{"compound": "C15 LuFe2", "space_group": "Fd-3m", "method": "PET-OMat (a learned potential that was trained on PBE), at its own relaxed structure and not DFT's", "cell volume per atom [Å^3/atom]": 15.1}
{"compound": "orthorhombic I₅K₂U", "space_group": "Pnma", "method": "r2SCAN+U", "cell volume per atom [Å^3/atom]": 41.3}
{"compound": "full-Heusler GaNbNi₂", "method": "BLYP", "cell volume per atom [Å^3/atom]": 14.0}
{"compound": "monoclinic Al₂AsB₆P₂Sb₅", "space_group": "Cm", "method": "DFT (r2SCAN)", "cell volume per atom [Å^3/atom]": 18.3}
{"compound": "xenotime-type AsO₄Sc", "method": "hybrid DFT (HSE06)", "cell volume per atom [Å^3/atom]": 11.5}
{"compound": "orthorhombic Cu₃S₅Ti₂Tl", "space_group": "Cmcm", "method": "DFT (r2SCAN)", "cell volume per atom [Å^3/atom]": 17.7}
{"compound": "monoclinic BiS", "space_group": "C2/m", "system": "pressurized to 3 GPa", "method": "r2SCAN+D3(BJ)", "cell volume per atom [Å^3/atom]": 23.6}
{"compound": "In2AlP2As", "space_group": "I-4m2", "system": "+0.8% biaxial strain in the (001) plane", "method": "DFT-PBEsol", "cell volume per atom [Å^3/atom]": 24.6}